a-HfSiNO (atomic ratio Hf:Si:N:O = 18.2:18.2:18.2:45.5) / r2SCAN+rVV10 (remark: a learned potential made the glass) / mass density (ρ): 6.16 g/cc
MgZnTe2 (Pmc21) / r²SCAN / calculated density: 4.591 g/cc / average distance from each atom to its closest neighbor: 2.688 Å / length of lattice vector a: 4.427 Å / unit-cell edge length b: 7.727 Å / lattice parameter c: 7.294 Å / mean bond length between the Te site and its 4 nearest neighbours: 2.727 Å
AgCrP2S6 (C2/c, monoclinic) / r2SCAN+rVV10 / calculated density: 3.41 g/cc / decomposition energy (negative if stable): 12 meV atom⁻¹ / cohesion energy: 3.74 eV per atom
Fe–Co–Sc–B amorphous alloy (38 at.% Fe, 27 at.% Co, 11 at.% Sc and 24 at.% B) / r²SCAN (remark: a learned potential made the glass) / mass density (ρ): 6.69 g/cc
CrPt12 (Im-3, cubic) / GGA-PBEsol (remark: not the ground state) / calculated density: 20.16 g/cc / average distance from each atom to its closest neighbor: 2.621 Å / length of lattice vector a: 7.332 Å / mean bond length between the Pt site and its 11 nearest neighbours: 2.738 Å
Mg3In2P4 (P-42c, tetragonal) / r²SCAN / calculated density: 3.33 g/cc / decomposition energy (negative if stable): 136 meV atom⁻¹ / cohesion energy: 3.10 eV per atom
RuSnSi2As5 (Pca2_1, orthorhombic) / r2SCAN+rVV10 / calculated density: 5.84 g/cc / decomposition energy (negative if stable): 95 meV atom⁻¹ / cohesion energy: 4.04 eV per atom / D(E_F): 0.26 per eV per atom
Y2Zr4O11 (Cm, monoclinic) / r²SCAN / calculated density: 5.75 g/cc / decomposition energy (negative if stable): -9 meV atom⁻¹ / cohesion energy: 7.47 eV per atom [observed: Zr0.8Y0.4O2.2 (alloy, cubic, Fm-3m): density 5.75 g/cm³ (single crystal, 298 K)]
amorphous Si71Sr29 oxide / a learned potential / mass density (ρ): 2.965 g/cc / number density: 66.532 atoms/nm³ / cation coordination number (average): 4.793
V5W3Pd4 (Imm2, orthorhombic) / r²SCAN / calculated density: 11.74 g/cc / average distance from each atom to its closest neighbor: 2.608 Å / length of lattice vector a: 4.349 Å / unit-cell edge length b: 4.349 Å / lattice parameter c: 18.43 Å
SrIr2O5 (P4_2/mnm, tetragonal) / r²SCAN / calculated density: 9.29 g/cc / decomposition energy (negative if stable): 89 meV atom⁻¹ / cohesion energy: 5.20 eV per atom / D(E_F): 0.40 per eV per atom
NbMo2Al (P4122) / r²SCAN / calculated density: 8.17 g/cc / decomposition energy (negative if stable): 10 meV atom⁻¹ / cohesion energy: 5.59 eV per atom / D(E_F): 0.59 per eV per atom
Sc2SnSe4 (Cmcm, orthorhombic) / r2SCAN+rVV10 / calculated density: 5.17 g/cc / decomposition energy (negative if stable): 37 meV atom⁻¹ / cohesion energy: 4.75 eV per atom
a-Ge–Se (36 at.% Ge and 64 at.% Se) / r2SCAN+rVV10 (remark: a learned potential made the glass) / mass density (ρ): 4.20 g/cc
KTi12Sn2Bi4Sb8 (P6/mmm, hexagonal) / r2SCAN+rVV10 / calculated density: 6.80 g/cc / decomposition energy (negative if stable): 32 meV atom⁻¹ / cohesion energy: 4.14 eV per atom / D(E_F): 0.54 per eV per atom
Y3IrIn (Fmmm, orthorhombic) / r²SCAN / calculated density: 7.41 g/cc
Sr2RhNiSi2 (P-4m2, tetragonal) / r²SCAN / calculated density: 4.539 g/cc / average distance from each atom to its closest neighbor: 2.628 Å / length of lattice vector a: 3.980 Å / lattice parameter c: 9.079 Å / mean bond length between the Ni site and its 4 nearest neighbours: 2.339 Å
NbVRu (Cm, monoclinic) / GGA-PBEsol / calculated density: 9.273 g/cc / average distance from each atom to its closest neighbor: 2.641 Å / mean interatomic distance between vanadium and its 8 nearest neighbouring atoms: 2.651 Å / mean interatomic distance between niobium and its 8 nearest neighbouring atoms: 2.690 Å
BaBi2O4 (C2/m, monoclinic) / r2SCAN+rVV10 / calculated density: 7.80 g/cc / decomposition energy (negative if stable): -11 meV atom⁻¹ / cohesion energy: 4.55 eV per atom
InBiSe2 (C2/c, monoclinic) / r²SCAN / calculated density: 7.006 g/cc / average distance from each atom to its closest neighbor: 2.736 Å / length of lattice vector a: 17.89 Å / unit-cell edge length b: 3.816 Å / lattice parameter c: 6.915 Å / interaxial angle β in the conventional cell: 104.6 deg
a-La-Al-Hf-Y-O-N (cation ratio La:Al:Hf:Y = 63:19:9:9, N/(N+O) = 0.32) / r2SCAN+rVV10 (remark: a learned potential made the glass) / mass density (ρ): 6.040 g/cc / Young's modulus: 83.087 GPa / avg. CN of cations: 5.656 / average bond length d_avg: 2.361 Å / formation energy: -2.888 eV per atom
PbGe4Se3Te2 (I4mm, tetragonal) / r²SCAN / calculated density: 6.187 g/cc / average distance from each atom to its closest neighbor: 2.682 Å / length of lattice vector a: 4.166 Å / lattice parameter c: 30.61 Å / mean bond length between the Pb site and its 6 nearest neighbours: 3.071 Å
a-Sb–Te–Se (35 at.% Sb, 30 at.% Te and 35 at.% Se) / r2SCAN+rVV10 (remark: a learned potential made the glass) / mass density (ρ): 5.49 g/cc
amorphous Al49Si32Hf19 oxynitride with 20% N / r2SCAN+rVV10 (remark: a learned potential made the glass) / mass density (ρ): 4.48 g/cc